Calculated properties

According to r²SCAN, Ca2SiF8 [C2/m] (at 300 K) has a median group velocity v_g of the heat carriers of 3.1 km/s and a τ_median of heat-conducting phonons of 2.3 ps.